Crystal & Space group & Case & Theory & Cubic-to-harmonic force ratio in percent at classical thermal displacements & Percent of heat-carrying phonon scattering due to four-phonon processes & 100 × κC/(κP + κC) \\
\hline
Mg4CaS5 & C2/m & at 300 K & r2SCAN & 18 & 16 & 10 \\
Mo2TeSeS2 & P3m1 & at 600 K & r²SCAN+rVV10 & 18 & 5 & 0.00 \\
Cr2MoSi6 & C222 & at 600 K & r2SCAN & 16 & 8 & 4 \\
MoTaMnO6 & P4_2nm & at 300 K & r²SCAN+U & 15 & 11 & 12 \\